DFT results

4Hb-tantalum diselenide / DFT (r2SCAN) / volumetric mass density: 8.12 g cm⁻³ / formation energy with respect to competing phases: 17 meV atom⁻¹ / crystal binding energy relative to isolated atoms: 5.26 eV per atom / N(EF): 0.54 per eV per atom; vs experimental value: TaSe2 (α): density 8.6 g/cm³
orthorhombic LiCrTiO₄ (lithium chromium titanate) (space group Pmc2₁) / r2SCAN+U / magnetization M: 0.00 μB/atom
trigonal Li₂GeN₂ (space group P-3m1) / hybrid DFT (HSE06) / magnetization M: 0.00 μB/atom
CuAu-ordered GaAlN₂ / hybrid DFT (HSE06) / calculated E_gap: 4.18 eV
trigonal In₂NP (space group P3m1) / PET-OMAD-S (machine-learned potential) / bulk modulus B: 85 GPa
monoclinic Sr₂AlOsO₆ (strontium aluminum osmium oxide) (space group C2) / r2SCAN+rVV10 / max. atomic moment: 1.12 μB / volume magnetization μ0M: 0.00 T / energy by which FM order is favored over the best competing order: -254 meV per magnetic atom
B2 MnZn (space group Pm-3m) / DFT (r2SCAN) / volumetric mass density: 7.09 g cm⁻³ / crystal binding energy relative to isolated atoms: 2.46 eV per atom / N(EF): 0.375 per eV per atom
orthorhombic K₂ZnTe₂ (potassium zinc telluride) (space group Ibam) / r2SCAN+rVV10 / magnetization M: 0.00 μB/atom
orthorhombic SnSiO₄ (space group Cmmm), -3% biaxial strain in the (001) plane, other dimensions held / DFT-PBEsol / static k value: 11.9
CsVF6 (space group R-3) / DFT (r2SCAN) / magnetization M: 0.00 μB/atom
tetragonal Cd₆As (cadmium arsenide) (space group P4/mmm) / r2SCAN+rVV10 / width of the hyperbolic energy window: 0.00 eV / CIE 1976 a,b chroma: 1 / L* colour parameter: 88 / colour coordinate a*: -1 / b* component in CIE L*a*b* color space: 0.00 / smallest eigenvalue of the plasma frequency tensor: 6.69 eV
orthorhombic Au₂Sc₃F₁₅ (gold scandium fluoride) (space group Cmmm) / r2SCAN+rVV10 / E_f: -2.99 eV per atom